DFT results

Calculations on CaCo₂Si₂ (I4/mmm) with DFT-HSE06 yield a cell volume (10 atoms) of 146.4 Å³.
Calculations on Nb₂V₃Mo₂ (R3̄m) with HSE12s (remark: doubtful: this method may have relaxed the cell to another structure than the given one) yield a unit-cell volume (hexagonal axes) of 315.0 Å³ and a number of atoms in the cell of 21.
Calculations on Hf₄CrC₂N₃ (I4mm) with DFT-PBEsol (remark: not the ground state) yield a cell volume of 224.1 Å³ and a number of atoms in the cell of 20.
Calculations on CaZnO2 (Cmmm) with DFT-PBEsol yield a volume of the conventional unit cell of 240.0 Å³ and a number of formula units Z of 4.
Calculations on SrNiF4 (P21/c) with r²SCAN+U yield a cell volume (Z = 4) of 326.4 Å³.
Calculations on MoAl₂ (Fm3̄m) with DFT-PBEsol yield a unit cell volume (Z = 4) of 218.9 Å³ and a volume per atom of 18.24 Å³.
Calculations on CoCu3 (C2/m) with MEAM (force field) yield a volume of the unit cell of 94.06 Å³ and a number of formula units Z of 2.
Calculations on Ag₆CdHg₂Sn₃S₆Se₆ (P1) with PET-OMAD-S (machine-learned potential) yield a cell volume V of 612.3 Å³, a number of formula units Z of 1 and a volume per atom of 25.51 Å³.
With SCAN+rVV10, we obtain for ordered Ga₁.₅In₀.₅S₃ (R3) a cell volume (hexagonal axes, 30 atoms) of 568.1 Å³ and a volume per atom of 18.94 Å³.
Calculations on Sr₅Ru₈O₂₄(O₂)₂ (P1̄) with DFT-r2SCAN yield a volume of the conventional unit cell of 578.1 Å³, a number of formula units Z of 1 and a volume per atom of 14.10 Å³.
Calculations on HgS (R3m) with DFT (LDA) yield a unit-cell volume (hexagonal axes, 30 atoms) of 746.3 Å³.
Calculations on InGaO2 (P4mm) with vdW-DF-C09 (remark: doubtful: it relaxed to a cell whose proportions differ from the given one's by over 8%) yield a unit cell volume (4 atoms) of 60.70 Å³.